Computed values

Crystal & Symmetry & Theory & Remark & Result \\
\hline
Ag$_{6}$S$_{2}$Se & I4/mmm & DFT (r2SCAN) & - & volume of the conventional unit cell 368.0 Å³; number of formula units Z 2; volume per atom 20.44 Å³ \\
CaAgCuSi2 & F222 & mBEEF & - & volume of the conventional unit cell 351.8 Å³; number of atoms in the cell 20; volume per atom 17.59 Å³ \\
C$_{16}$H$_{4}$Br$_{4}$N$_{4}$ & P$\bar{1}$ & rVV10 & - & volume of the conventional unit cell (Z = 1) 373.5 Å³ \\
CoAuIn & Imma & DFT (r2SCAN) & - & volume of the conventional unit cell (12 atoms) 228.0 Å³ \\
full-Heusler TmNi2Sn & - & DFT (r2SCAN) & - & volume of the conventional unit cell (16 atoms) 257.9 Å³ \\
4H-Ag & P63/mmc & SCC-DFTB (tight binding) & - & volume of the conventional unit cell (4 atoms) 77.06 Å³; volume per atom 19.26 Å³ \\
Ni3PtGeSi3 & Pm & DFT (r2SCAN) & - & volume of the conventional unit cell 104.6 Å³; number of atoms in the cell 8; volume per atom 13.08 Å³ \\
Ca2IrC2 & P-3m1 & DFT (r2SCAN) & - & volume of the conventional unit cell 92.25 Å³; number of atoms in the cell 5 \\
Au$_{2}$Al & P6$_{3}$/mmc & DFT (r2SCAN) & - & volume of the conventional unit cell 99.33 Å³; number of formula units Z 2 \\
Cs$_{4}$Bi$_{3}$SbN$_{4}$ & Cm & DFT (PBEsol) & doubtful: the cell isn't fully relaxed & volume of the conventional unit cell (Z = 2) 866.2 Å³ \\
YAl$_{3}$B$_{2}$N$_{6}$ & P3m1 & PET-OMat-S (machine-learned potential) & - & volume of the conventional unit cell (12 atoms) 122.4 Å³; volume per atom 10.20 Å³ \\
V$_{2}$Os$_{2}$Al & I4/mmm & DFT (r2SCAN) & - & volume of the conventional unit cell (10 atoms) 134.2 Å³ \\
LaMgFeAl$_{2}$ & P4/mmm & DFT (r2SCAN) & - & volume of the conventional unit cell 104.7 Å³; number of atoms in the cell 5; volume per atom 20.94 Å³ \\
PbZrO3 & P4mm & DFT (LDA) & - & volume of the conventional unit cell 70.09 Å³; number of atoms in the cell 5 \\
Zr6Co4AgAu & I4/mmm & MACE-MPA-0 (machine-learned potential) & - & volume of the conventional unit cell (24 atoms) 421.8 Å³ \\
Ni$_{8}$As$_{2}$P & C2/m & DFT (r2SCAN) & - & volume of the conventional unit cell (Z = 2) 250.1 Å³ \\
Li$_{2}$YSiN$_{3}$ & P$\bar{1}$ & DFT (r2SCAN) & - & volume of the conventional unit cell 161.4 Å³; number of atoms in the cell 14; volume per atom 11.53 Å³ \\
CsMo3Se3 & P63/m & DFT (r2SCAN) & - & volume of the conventional unit cell 369.3 Å³; number of atoms in the cell 14 \\
Mg2P2Se6 & P-31c & HSE06+D3 & - & volume of the conventional unit cell (Z = 2) 450.0 Å³; volume per atom 22.50 Å³ \\
Al$_{4}$PAsSb$_{2}$ & Pmm2 & HISS & - & volume of the conventional unit cell 200.1 Å³; number of formula units Z 1 \\
perovskite EuMnO$_{3}$ & - & r2SCAN+D4 & - & volume of the conventional unit cell 223.4 Å³; number of atoms in the cell 20 \\
Li$_{2}$Mn$_{3}$O$_{7}$ & P$\bar{1}$ & r2SCAN+U & - & volume of the conventional unit cell 236.6 Å³; number of formula units Z 2 \\
Cr$_{4}$MnGaSi$_{2}$ & I4/mcm & DFT (r2SCAN) & - & volume of the conventional unit cell (Z = 4) 424.0 Å³ \\
Sr2YBiO6 & P21/c & r2SCAN+rVV10 & - & volume of the conventional unit cell 294.0 Å³; number of formula units Z 2 \\